Computed values

Calculations on Ni2RhSb (P4/mmm) with r²SCAN yield a unit cell volume (4 atoms) of 53.92 Å³.
With r²SCAN, we obtain for Th2NAsO (P2/m) a unit cell volume (10 atoms) of 199.6 Å³.
With r²SCAN, we obtain for CuInO4Sn (#26) a unit cell volume of 176.0 Å³ and a number of formula units Z of 2.
Calculations on Sn2W (#70) with HSE06 yield a unit cell volume of 990.8 Å³ and a number of formula units Z of 16.
With r²SCAN50, we obtain for Al3As2GaSb2 (#8) a unit cell volume (16 atoms) of 400.8 Å³.
Calculations on Cd4S3Se (Amm2) with Stillinger-Weber (force field) yield a unit cell volume of 408.4 Å³ and a number of formula units Z of 2.
With LAK, we obtain for InAlPSb (P3m1) a unit cell volume (4 atoms) of 114.5 Å³.
Calculations on N5Ti4V (#166) with GGA-PBEsol yield a unit cell volume (hexagonal axes) of 273.8 Å³ and a number of atoms in the cell of 30.
With r²SCANh, we obtain for CrCu7O48Y24 (#2) a unit cell volume of 1026 Å³, a number of formula units Z of 1 and a volume per atom of 12.82 Å³.
Calculations on BeCd2Se4Zn (#6) with revPBE yield a unit cell volume of 206.8 Å³ and a number of atoms in the cell of 8.
Calculations on antifluorite ORb2 with revPBE+D3 yield a unit cell volume (12 atoms) of 316.9 Å³ and a volume per atom of 26.41 Å³.
Calculations on F2KTl (#166) with HSE06 yield a unit cell volume (hexagonal axes) of 251.4 Å³ and a number of formula units Z of 3.